formula  symmetry  method  result
tetragonal Ga11CoSc3  P4/mmm, #123  r2SCAN  unit-cell volume (Z = 1) 245.6 Å³
monoclinic EuNaPO4  C2/m, #12  r2SCAN  unit-cell volume (Z = 4) 369.0 Å³
cubic Hg3Cu  Fm-3m, #225  LAK  unit-cell volume 432.6 Å³; number of formula units Z 4
monoclinic Ga2AlBN4  Pm, #6  LAK  unit-cell volume 79.17 Å³; number of atoms in the cell 8; volume per atom 9.896 Å³
rhombohedral BiSbSTe2  R3m, #160  PBE+D3(BJ)  unit-cell volume (hexagonal axes, Z = 3) 444.0 Å³
tetragonal Ag5Pt2H4  I4/mmm, #139  r²SCAN+D4  unit-cell volume 552.6 Å³; number of formula units Z 4; volume per atom 12.56 Å³
tetragonal W4Nb  I4/m, #87  HISS  unit-cell volume 160.6 Å³; number of formula units Z 2
ZrTi3Ni4Sn4  P-43m  PBE  unit-cell volume 215.7 Å³; number of formula units Z 1
orthorhombic CrSi2O5  Pnma, #62  r2SCAN  unit-cell volume 558.7 Å³; number of formula units Z 4
Ni6RhCu  Fmmm  r2SCAN  unit-cell volume (32 atoms) 356.5 Å³; volume per atom 11.14 Å³
cubic CaSrCs2H6  Fm-3m, #225  PBEsol  unit-cell volume 812.9 Å³; number of formula units Z 4
monoclinic Ir3Mn3La2Ge4  P2/m, #10  PBEsol  unit-cell volume (12 atoms) 201.7 Å³; volume per atom 16.81 Å³
rock-salt SnSe  Fm-3m  PBEsol  unit-cell volume (8 atoms) 210.1 Å³; volume per atom 26.26 Å³
hexagonal AuZr6Sb2  P-62m, #189  r2SCAN  unit-cell volume (Z = 1) 200.8 Å³; volume per atom 22.31 Å³
hexagonal GaFe3Ta2  P6_3/mmc, #194  PBE  unit-cell volume 163.4 Å³; number of formula units Z 2
LaIrZn  P-6m2  r²SCAN+D3(BJ)-ATM+SOC  unit-cell volume 65.22 Å³; number of atoms in the cell 3
ScAlO3 perovskite  Pnma  BLYP  unit-cell volume 195.0 Å³; number of formula units Z 4
monoclinic InCuCl4  C2/m, #12  rev-vdW-DF2  unit-cell volume 275.5 Å³; number of formula units Z 2
L10 NiFe  P4/mmm  PBEsol  unit-cell volume 21.50 Å³; number of atoms in the cell 2
orthorhombic CdCa2Se3  Immm, #71  SevenNet-l3i5 (machine-learned potential)  unit-cell volume (Z = 2) 325.7 Å³
orthorhombic ordered Rb2Zr0.5Ti0.5As2  I222, #23  PBEsol  unit-cell volume (20 atoms) 689.8 Å³
rhombohedral barium titanate  R3m, #160  PET-OMat-S (machine-learned potential)  unit-cell volume (hexagonal axes) 203.4 Å³; number of atoms in the cell 15; volume per atom 13.56 Å³
hexagonal W2TeSe3  P-6m2, #187  r²SCAN+rVV10  unit-cell volume 263.4 Å³; number of formula units Z 2
Cd2Zn2Te3Se  C2  HSEsol  unit-cell volume 467.5 Å³; number of formula units Z 2; volume per atom 29.22 Å³